orthorhombic Fe<sub>4</sub>O<sub>5</sub> in Cmcm by r²SCANh -> unit cell volume 351.0 Å³, number of formula units Z 4, volume per atom 9.750 Å³
cubic PtCs<sub>2</sub>Cl<sub>6</sub> in Fm-3m by SevenNet-l3i5 (machine-learned potential) -> unit-cell volume 1174 Å³, number of atoms in the cell 36, volume per atom 32.62 Å³
V4CoNi3Cu4 in Pm by DFT (r2SCAN) -> unit cell volume (36 atoms) 415.4 Å³, volume per atom 11.54 Å³
rhombohedral Bi<sub>2</sub>Ba<sub>3</sub> in R-3 by DFT (PBEsol) -> unit cell volume (hexagonal axes, 45 atoms) 2007 Å³, volume per atom 44.61 Å³
triclinic Nb<sub>2</sub>Li<sub>8</sub>O<sub>9</sub> in P-1 by DFT (r2SCAN) -> volume of the unit cell (Z = 4) 719.0 Å³
cubic Ba<sub>2</sub>KO<sub>6</sub>I in Fm-3m by DFT (r2SCAN) -> unit cell volume 643.9 Å³, number of atoms in the cell 40
cubic ZnAgMgGe in F-43m by SevenNet-l3i5 (machine-learned potential) -> cell volume 293.8 Å³, number of formula units Z 4
TiNiC in P-62m by DFT (r2SCAN) -> volume of the unit cell (Z = 3) 86.65 Å³
cubic Hg<sub>3</sub>As<sub>2</sub>Se<sub>6</sub> in I-43m by r²SCAN+rVV10 -> volume of the unit cell 1324 Å³, number of formula units Z 4, volume per atom 30.09 Å³
wurtzite ZnO in P63mc by rigid-ion Morse (force field) -> volume of the unit cell (Z = 2) 46.52 Å³
cubic SnBi in Fm-3m by rSCAN -> conventional cell volume (8 atoms) 252.7 Å³
orthorhombic VTi<sub>2</sub>O<sub>4</sub> in Imma by DFT (r2SCAN) -> unit cell volume (28 atoms) 307.4 Å³
triclinic VSr<sub>5</sub>Sb<sub>4</sub> in P1 by DFT (r2SCAN) -> cell volume V 2012 Å³, number of formula units Z 6
orthorhombic CuLiSr<sub>2</sub>P<sub>2</sub> in Pmm2 by DFT (r2SCAN) -> unit cell volume 258.8 Å³, number of atoms in the cell 12
cubic GaCuZr in F-43m by DFT (r2SCAN) -> unit cell volume 211.3 Å³, number of formula units Z 4
monoclinic HgCuAgSiS<sub>4</sub> in Pc by DFT (r2SCAN) -> volume of the conventional unit cell (16 atoms) 331.2 Å³, volume per atom 20.70 Å³
tetragonal Ni<sub>2</sub>YGe<sub>2</sub> in P4/nmm by SOGGA11 -> unit cell volume 169.9 Å³, number of formula units Z 2
orthorhombic AlCu<sub>2</sub>Pt<sub>3</sub> in Cmmm by optB88-vdW -> cell volume V (Z = 4) 340.4 Å³
monoclinic VBO<sub>3</sub> in C2/c by DFT (PBE) -> cell volume V 326.4 Å³, number of formula units Z 8, volume per atom 8.160 Å³
HfWCSi in R3m by DFT (r2SCAN) -> volume of the unit cell (hexagonal axes) 170.8 Å³, number of formula units Z 3, volume per atom 14.23 Å³
orthorhombic Au<sub>2</sub>CuTa<sub>4</sub> in Cmmm by r²SCAN+rVV10 -> volume of the unit cell 232.7 Å³, number of atoms in the cell 14, volume per atom 16.62 Å³
Mg2TaO3 in P-3m1 by DFT (r2SCAN) -> volume of the conventional unit cell 58.19 Å³, number of atoms in the cell 6
tetragonal Pt<sub>5</sub>SbSi in P4/mmm by DFT (PBEsol) -> cell volume V 111.4 Å³, number of atoms in the cell 7
hexagonal LuSeH in P-6m2 by DFT (LDA) -> volume of the conventional unit cell (3 atoms) 43.33 Å³